Simulation summary

tetragonal PrNi₂B₂C (space group I4/mmm) was studied in DFT (r2SCAN), where its Δ_SC (no 4f moments) equals 0.021 meV, its superconducting penetration depth λ_L (4f moments omitted) equals 49 nm, its coherence length ξ neglecting 4f moments equals 3900 nm, its renormalized Sommerfeld coefficient γ_0(1 + λ_ep) equals 6.8 mJ/(K² mol of formula units), its electronic density of states N(E_F) for both spin directions equals 0.36 per eV per atom and its Drude plasma frequency equals 4.7 eV.